Simulation summary

Formula; Space group; Theory; Result
tetragonal Sc5Bi4; I4/m; r²SCAN+rVV10; DOS at EF with SOC 0.49 per eV per atom
Y4GeSb2As; P2/m; r²SCAN+rVV10; DOS at EF with SOC 0.35 per eV per atom
tetragonal NpNTe; P4/nmm; r²SCAN+rVV10; DOS at EF with SOC 0.65 per eV per atom
orthorhombic TaCo6Zn5; Cmmm; r2SCAN; "DOS at EF with SOC 0.46 per eV per atom; cohesive energy including spin-orbit coupling 3.57 eV/atom"
Sc2NiPtC; P4/mmm; r2SCAN; "DOS at EF with SOC 0.59 per eV per atom; cohesive energy including spin-orbit coupling 5.81 eV/atom"
tetragonal Ti2TaPb; P4/mmm; r2SCAN; DOS at EF with SOC 0.62 per eV per atom
orthorhombic NdNiSn; Pnma; r2SCAN; DOS at EF with SOC 0.79 per eV per atom
orthorhombic Co2CuSnGe; Pmma; r2SCAN; DOS at EF with SOC 0.44 per eV per atom